First-principles data

r2SCAN run on Au2 Mg3 Zn3 [Cmcm, no. 63] finished: mean Bader charge on magnesium atoms = 1.56 e, mean Bader charge on gold atoms = -1.73 e, mean Bader charge on zinc atoms = -0.41 e
r2SCAN run on Ir2 Rh1 Sn1 Y3 Zn2 [Amm2, no. 38] finished: mean Bader charge on yttrium atoms = 1.70 e, mean Bader charge on rhodium atoms = -1.28 e, mean Bader charge on iridium atoms = -1.90 e, mean Bader charge on zinc atoms = -0.06 e, mean Bader charge on tin atoms = 0.08 e
r2SCAN run on Cr1 Sb5 Zr10 [I422, no. 97] finished: mean Bader charge on zirconium atoms = 0.95 e, mean Bader charge on chromium atoms = -0.90 e, mean Bader charge on antimony atoms = -1.73 e
r2SCAN run on Cu1 Rh3 Sb4 Sr2 [P4̄m2, no. 115] finished: mean Bader charge on strontium atoms = 1.42 e, mean Bader charge on rhodium atoms = -0.82 e, mean Bader charge on copper atoms = -0.07 e, mean Bader charge on antimony atoms = -0.07 e
r2SCAN+rVV10 run on Ga₂Te₅ (digallium pentatelluride) [I4/m, no. 87] finished: mean Bader charge on gallium atoms = 0.68 e, mean Bader charge on tellurium atoms = -0.27 e
r2SCAN run on La5 O12 Sn2 [C2/m, no. 12] finished: mean Bader charge on lanthanum atoms = 2.17 e, mean Bader charge on tin atoms = 2.52 e, mean Bader charge on oxygen atoms = -1.32 e
r2SCAN run on Ca1 Mg3 Y2 [P4/mmm, no. 123] finished: mean Bader charge on calcium atoms = 1.21 e, mean Bader charge on yttrium atoms = 0.99 e, mean Bader charge on magnesium atoms = -1.06 e
r2SCAN run on Ca2 Mg1 Se4 Y1 [P2/m, no. 10] finished: mean Bader charge on calcium atoms = 1.44 e, mean Bader charge on yttrium atoms = 1.80 e, mean Bader charge on magnesium atoms = 1.69 e, mean Bader charge on selenium atoms = -1.59 e
r2SCAN run on Hf3 Mo2 Pt1 [P3̄m1, no. 164] finished: mean Bader charge on hafnium atoms = 1.33 e, mean Bader charge on molybdenum atoms = -0.92 e, mean Bader charge on platinum atoms = -2.16 e
r2SCAN run on Cu7 Ni4 Zn1 [P1̄, no. 2] finished: mean Bader charge on nickel atoms = -0.07 e, mean Bader charge on copper atoms = 0.00 e, mean Bader charge on zinc atoms = 0.29 e
r2SCAN+rVV10 run on Ag3 Cs1 Sm2 Te5 [Cmcm, no. 63] finished: mean Bader charge on cesium atoms = 0.77 e, mean Bader charge on silver atoms = 0.11 e, mean Bader charge on samarium atoms = 1.75 e, mean Bader charge on tellurium atoms = -0.92 e
r2SCAN run on La2Au12Al7 [P-6] finished: mean Bader charge on lanthanum atoms = 1.70 e, mean Bader charge on gold atoms = -1.35 e, mean Bader charge on aluminum atoms = 1.83 e
r2SCAN run on C1 Cr1 Ti1 [P6̄2m, no. 189] finished: mean Bader charge on titanium atoms = 1.40 e, mean Bader charge on chromium atoms = 0.41 e, mean Bader charge on carbon atoms = -1.80 e
r2SCAN run on TiFe4Au [F-43m] finished: mean Bader charge on titanium atoms = 1.40 e, mean Bader charge on iron atoms = -0.10 e, mean Bader charge on gold atoms = -1.01 e
r2SCAN+rVV10 run on Rh2TeSeBr2 [Cm] finished: mean Bader charge on rhodium atoms = 0.26 e, mean Bader charge on tellurium atoms = 0.38 e, mean Bader charge on selenium atoms = -0.11 e, mean Bader charge on bromine atoms = -0.39 e
r2SCAN run on rock-salt erbium monosulfide finished: mean Bader charge on erbium atoms = 1.67 e, mean Bader charge on sulfur atoms = -1.67 e